Calculations on GaMoTe2Se in R3m, No. 160 with r2SCAN+rVV10 yield a cell volume (hexagonal axes) of 761.4 Å³ and a number of formula units Z of 6. Calculations on NaBiTe2 in R-3m, No. 166 with LDA yield a volume of the conventional unit cell (hexagonal axes) of 369.0 Å³ and a number of formula units Z of 3. Calculations on RhAgCuIn in Pmmm, No. 47 with AM05 yield a volume of the unit cell of 60.88 Å³ and a number of formula units Z of 1. With r2SCAN, we obtain for Cs2CaClI3 in Immm a unit cell volume (14 atoms) of 651.6 Å³ and a volume per atom of 46.55 Å³. Calculations on NaCaCrF6 in P-31c, No. 163 with r2SCAN+U yield a unit-cell volume of 239.8 Å³ and a number of formula units Z of 2. Calculations on stannite Ag2CdGeSe4 with HSEsol yield a unit cell volume of 409.4 Å³ and a number of atoms in the cell of 16. Calculations on K4Pd2S5O in Cm with HSE06 yield a unit cell volume (24 atoms) of 521.6 Å³. With PET-OMat-S (machine-learned potential), we obtain for Al4SbAs3 in P-43m a unit cell volume (8 atoms) of 201.2 Å³ and a volume per atom of 25.15 Å³. With r2SCAN, we obtain for orthorhombic LaTaO4 a unit-cell volume of 328.4 Å³, a number of atoms in the cell of 24 and a volume per atom of 13.69 Å³. With MACE-MPA-0+D3(BJ) (machine-learned potential), we obtain for Sc2InAl2N5 in R3m a unit cell volume (hexagonal axes) of 310.4 Å³, a number of formula units Z of 3 and a volume per atom of 10.35 Å³. With PET-OMat-S (machine-learned potential), we obtain for Y2Fe2Ga in P2/m, No. 10 a cell volume of 97.82 Å³ and a number of atoms in the cell of 5. Calculations on Zr2Ni4GaSb in C2/m, No. 12 with SevenNet-l3i5 (machine-learned potential) yield a unit cell volume (16 atoms) of 247.4 Å³ and a volume per atom of 15.46 Å³. With r2SCAN, we obtain for KLa16Au24Al7 in Cm, No. 8 a unit cell volume (96 atoms) of 2348 Å³. With PBEsol, we obtain for NiSnBiSb in Pm, No. 6 a conventional cell volume of 229.7 Å³ and a number of atoms in the cell of 8. With r2SCAN, we obtain for TaCo3 in I4/mmm, No. 139 a cell volume of 187.9 Å³, a number of atoms in the cell of 16 and a volume per atom of 11.74 Å³. With r2SCAN, we obtain for Ca3Cd2 in Immm, No. 71 a volume of the unit cell of 316.3 Å³ and a number of formula units Z of 2. Calculations on V7Rh in Im-3m, No. 229 with r2SCAN+SOC yield a cell volume V (16 atoms) of 210.8 Å³. With r2SCAN, we obtain for Ti5Ga2Sb2 in Cmce, No. 64 a volume of the unit cell (Z = 4) of 654.8 Å³ and a volume per atom of 18.19 Å³. With r2SCAN, we obtain for ScMgPdCu in F-43m, No. 216 a unit cell volume (16 atoms) of 264.0 Å³. Calculations on pyrite-type RuS2 in Pa-3 with PET-OMAD-S (machine-learned potential) yield a unit cell volume of 173.6 Å³ and a number of atoms in the cell of 12. With r2SCAN, we obtain for perovskite KMgF3 a conventional cell volume of 63.10 Å³ and a number of atoms in the cell of 5. Calculations on CuAgAl2Te4 in I-4, No. 82 with PBE0 yield a cell volume of 465.8 Å³, a number of formula units Z of 2 and a volume per atom of 29.12 Å³. With SevenNet-0 (machine-learned potential), we obtain for ZnVO3 in Pnma, No. 62 a unit-cell volume of 203.1 Å³ and a number of atoms in the cell of 20. With revTPSS, we obtain for KH3Se2O6 in Pbcn, No. 60 a conventional cell volume of 707.5 Å³ and a number of formula units Z of 4. Calculations on C6H4NBr2Cl in Pnma, No. 62 with r2SCAN+D4 yield a unit cell volume (56 atoms) of 808.1 Å³. With r2SCAN, we obtain for Y2Pt4ZnGa3 in P-4m2, No. 115 a volume of the unit cell (10 atoms) of 182.0 Å³ and a volume per atom of 18.20 Å³. With r2SCAN, we obtain for Ca2GaSn in P2_1/m, No. 11 a cell volume V (8 atoms) of 226.4 Å³ and a volume per atom of 28.30 Å³. Calculations on Li5Co3O8 in F222, No. 22 with r2SCAN+U yield a cell volume V (Z = 4) of 503.0 Å³ and a volume per atom of 7.860 Å³. With PBEsol, we obtain for HfZr3 in P-6m2 a cell volume V of 89.10 Å³ and a number of atoms in the cell of 4. Calculations on GaSeTe in P1, No. 1 with r2SCAN yield a cell volume (Z = 2) of 168.9 Å³. With PBEsol, we obtain for GaAl3Sb4 in I-42m, No. 121 a volume of the conventional unit cell of 466.7 Å³ and a number of formula units Z of 2. Calculations on MoAs in P-6m2, No. 187 with r2SCAN yield a volume of the unit cell of 32.29 Å³ and a number of atoms in the cell of 2.